* ordered La3BiTe1.5S0.5 (C2/m, #12): r2SCAN+rVV10 La 5d projected DOS at the Fermi level (states/eV per La atom) 0.48, La 4f projected DOS at the Fermi level (states/eV per La atom) 0.098, Bi 6s projected DOS at the Fermi level (states/eV per Bi atom) 0.002, Bi 6p projected DOS at the Fermi level (states/eV per Bi atom) 0.058, Te 5s projected DOS at the Fermi level (states/eV per Te atom) 0.003, Te 5p projected DOS at the Fermi level (states/eV per Te atom) 0.043
* Mn8Co2C (Pmmm, #47): DFT-r2SCAN Mn 3d projected DOS at the Fermi level (states/eV per Mn atom) 0.62, Co 3d projected DOS at the Fermi level (states/eV per Co atom) 0.32, C 2p projected DOS at the Fermi level (states/eV per C atom) 0.28
* YNi2Sn (P6_3/mmc, #194): DFT-r2SCAN Y 4d projected DOS at the Fermi level (states/eV per Y atom) 0.58, Ni 3d projected DOS at the Fermi level (states/eV per Ni atom) 0.39, Sn 5s projected DOS at the Fermi level (states/eV per Sn atom) 0.018, Sn 5p projected DOS at the Fermi level (states/eV per Sn atom) 0.47
* ScMg2Au3 (P-3m1, #164): DFT-r2SCAN Sc 3d projected DOS at the Fermi level (states/eV per Sc atom) 0.96, Au 5d projected DOS at the Fermi level (states/eV per Au atom) 0.064
* Cs3Mn2Br8 (R-3m, #166): r2SCAN+U+rVV10 Mn 3d projected DOS at the Fermi level (states/eV per Mn atom) 0.72, Br 4p projected DOS at the Fermi level (states/eV per Br atom) 0.79
* Ba3Mg4Si4 (Immm, #71): DFT-r2SCAN Ba 5d projected DOS at the Fermi level (states/eV per Ba atom) 0.093, Si 3p projected DOS at the Fermi level (states/eV per Si atom) 0.076
* W3Pt2N (P4_132, #213): DFT-r2SCAN W 5d projected DOS at the Fermi level (states/eV per W atom) 0.27, Pt 5d projected DOS at the Fermi level (states/eV per Pt atom) 0.18, N 2p projected DOS at the Fermi level (states/eV per N atom) 0.055
* Au14ZnIn (P4/mmm, #123): DFT-r2SCAN Au 5d projected DOS at the Fermi level (states/eV per Au atom) 0.10, Zn 3d projected DOS at the Fermi level (states/eV per Zn atom) 0.004, In 5s projected DOS at the Fermi level (states/eV per In atom) 0.11, In 5p projected DOS at the Fermi level (states/eV per In atom) 0.48
* Ge2SbO6 (C2/c): DFT-r2SCAN Ge 4s projected DOS at the Fermi level (states/eV per Ge atom) 0.010, Ge 4p projected DOS at the Fermi level (states/eV per Ge atom) 0.017, Sb 5s projected DOS at the Fermi level (states/eV per Sb atom) 0.29, Sb 5p projected DOS at the Fermi level (states/eV per Sb atom) 0.012, O 2p projected DOS at the Fermi level (states/eV per O atom) 0.060
* EuRh3B2 (P6/mmm): DFT-r2SCAN Eu 5d projected DOS at the Fermi level (states/eV per Eu atom) 0.16, Eu 4f projected DOS at the Fermi level (states/eV per Eu atom) 1.19, Rh 4d projected DOS at the Fermi level (states/eV per Rh atom) 0.26, B 2p projected DOS at the Fermi level (states/eV per B atom) 0.13
* ZrPtIn (P-62c): DFT-r2SCAN Zr 4d projected DOS at the Fermi level (states/eV per Zr atom) 0.62, Pt 5d projected DOS at the Fermi level (states/eV per Pt atom) 0.15, In 5s projected DOS at the Fermi level (states/eV per In atom) 0.013, In 5p projected DOS at the Fermi level (states/eV per In atom) 0.16
* Sc4MgHf2 (R-3m): DFT-r2SCAN Sc 3d projected DOS at the Fermi level (states/eV per Sc atom) 0.75, Hf 5d projected DOS at the Fermi level (states/eV per Hf atom) 0.71
* Y2Pt2In (Cmmm, #65): DFT-r2SCAN Y 4d projected DOS at the Fermi level (states/eV per Y atom) 0.56, Pt 5d projected DOS at the Fermi level (states/eV per Pt atom) 0.15, In 5s projected DOS at the Fermi level (states/eV per In atom) 0.026, In 5p projected DOS at the Fermi level (states/eV per In atom) 0.51
* Sr5Ag2Bi5 (C2/m, #12): r2SCAN+rVV10 Sr 4d projected DOS at the Fermi level (states/eV per Sr atom) 0.24, Ag 4d projected DOS at the Fermi level (states/eV per Ag atom) 0.036, Bi 6s projected DOS at the Fermi level (states/eV per Bi atom) 0.012, Bi 6p projected DOS at the Fermi level (states/eV per Bi atom) 0.51
* ZrAu6In (Pmm2): DFT-r2SCAN Zr 4d projected DOS at the Fermi level (states/eV per Zr atom) 1.14, Au 5d projected DOS at the Fermi level (states/eV per Au atom) 0.091, In 5s projected DOS at the Fermi level (states/eV per In atom) 0.13, In 5p projected DOS at the Fermi level (states/eV per In atom) 0.20
* BaMgIn (C2/m, #12): DFT-r2SCAN Ba 5d projected DOS at the Fermi level (states/eV per Ba atom) 0.97, In 5s projected DOS at the Fermi level (states/eV per In atom) 0.037, In 5p projected DOS at the Fermi level (states/eV per In atom) 1.05
* BaMg3 (Fm-3m): DFT-r2SCAN Ba 5d projected DOS at the Fermi level (states/eV per Ba atom) 1.32
* BiZn2IrO8 (Cmmm, #65): DFT-r2SCAN Bi 6s projected DOS at the Fermi level (states/eV per Bi atom) 0.003, Bi 6p projected DOS at the Fermi level (states/eV per Bi atom) 0.010, Zn 3d projected DOS at the Fermi level (states/eV per Zn atom) 0.043, Ir 5d projected DOS at the Fermi level (states/eV per Ir atom) 0.44, O 2p projected DOS at the Fermi level (states/eV per O atom) 0.13
* La4SiSbSe2 (P2/m, #10): r2SCAN+rVV10 La 5d projected DOS at the Fermi level (states/eV per La atom) 0.42, La 4f projected DOS at the Fermi level (states/eV per La atom) 0.063, Si 3p projected DOS at the Fermi level (states/eV per Si atom) 0.13, Sb 5s projected DOS at the Fermi level (states/eV per Sb atom) 0.001, Sb 5p projected DOS at the Fermi level (states/eV per Sb atom) 0.075, Se 4p projected DOS at the Fermi level (states/eV per Se atom) 0.048
* Hf2FeAl (P4/mmm, #123): DFT-r2SCAN Hf 5d projected DOS at the Fermi level (states/eV per Hf atom) 0.59, Fe 3d projected DOS at the Fermi level (states/eV per Fe atom) 0.42, Al 3p projected DOS at the Fermi level (states/eV per Al atom) 0.16
* CuMn2O6 (P-31m, #162): r2SCAN+U Cu 3d projected DOS at the Fermi level (states/eV per Cu atom) 0.52, Mn 3d projected DOS at the Fermi level (states/eV per Mn atom) 0.19, O 2p projected DOS at the Fermi level (states/eV per O atom) 0.44
* Zn7Ga4Al (P-3m1, #164): DFT-r2SCAN Zn 3d projected DOS at the Fermi level (states/eV per Zn atom) 0.009, Ga 4s projected DOS at the Fermi level (states/eV per Ga atom) 0.098, Ga 4p projected DOS at the Fermi level (states/eV per Ga atom) 0.26, Al 3p projected DOS at the Fermi level (states/eV per Al atom) 0.25
* Nb6TeSe2 (C2/m, #12): r2SCAN+rVV10 Nb 4d projected DOS at the Fermi level (states/eV per Nb atom) 0.86, Te 5s projected DOS at the Fermi level (states/eV per Te atom) 0.019, Te 5p projected DOS at the Fermi level (states/eV per Te atom) 0.23, Se 4p projected DOS at the Fermi level (states/eV per Se atom) 0.13
* Na2Mn2VTe6 (C2/m, #12): r2SCAN+rVV10 Mn 3d projected DOS at the Fermi level (states/eV per Mn atom) 0.22, V 3d projected DOS at the Fermi level (states/eV per V atom) 1.16, Te 5s projected DOS at the Fermi level (states/eV per Te atom) 0.010, Te 5p projected DOS at the Fermi level (states/eV per Te atom) 0.45
* Mg14ZnAlO16 (Pmmm, #47): DFT-r2SCAN Zn 3d projected DOS at the Fermi level (states/eV per Zn atom) 0.002, Al 3p projected DOS at the Fermi level (states/eV per Al atom) 0.006, O 2p projected DOS at the Fermi level (states/eV per O atom) 0.009
* Sc5Sn2 (C2/c, #15): DFT-r2SCAN Sc 3d projected DOS at the Fermi level (states/eV per Sc atom) 0.94, Sn 5s projected DOS at the Fermi level (states/eV per Sn atom) 0.012, Sn 5p projected DOS at the Fermi level (states/eV per Sn atom) 0.20
* Nb3VSe8 (R-3m, #166): r2SCAN+rVV10 Nb 4d projected DOS at the Fermi level (states/eV per Nb atom) 0.57, V 3d projected DOS at the Fermi level (states/eV per V atom) 0.82, Se 4p projected DOS at the Fermi level (states/eV per Se atom) 0.14
* ordered ScPd2Ga0.5Al0.5 (P-3m1, #164): DFT-r2SCAN Sc 3d projected DOS at the Fermi level (states/eV per Sc atom) 0.90, Pd 4d projected DOS at the Fermi level (states/eV per Pd atom) 0.17, Ga 4s projected DOS at the Fermi level (states/eV per Ga atom) 0.042, Ga 4p projected DOS at the Fermi level (states/eV per Ga atom) 0.86, Al 3p projected DOS at the Fermi level (states/eV per Al atom) 0.94
* Ca2AuGe (P4/mmm, #123): DFT-r2SCAN Ca 3d projected DOS at the Fermi level (states/eV per Ca atom) 0.23, Au 5d projected DOS at the Fermi level (states/eV per Au atom) 0.055, Ge 4s projected DOS at the Fermi level (states/eV per Ge atom) 0.031, Ge 4p projected DOS at the Fermi level (states/eV per Ge atom) 0.68
* SrCa4Ir (Immm, #71): DFT-r2SCAN Sr 4d projected DOS at the Fermi level (states/eV per Sr atom) 1.11, Ca 3d projected DOS at the Fermi level (states/eV per Ca atom) 0.45, Ir 5d projected DOS at the Fermi level (states/eV per Ir atom) 0.30
* NpPt (Cmcm, #63): DFT-r2SCAN Np 6d projected DOS at the Fermi level (states/eV per Np atom) 0.63, Np 5f projected DOS at the Fermi level (states/eV per Np atom) 0.42, Pt 5d projected DOS at the Fermi level (states/eV per Pt atom) 0.13
* Pd3AuB (Amm2, #38): DFT-r2SCAN Pd 4d projected DOS at the Fermi level (states/eV per Pd atom) 0.25, Au 5d projected DOS at the Fermi level (states/eV per Au atom) 0.12, B 2p projected DOS at the Fermi level (states/eV per B atom) 0.29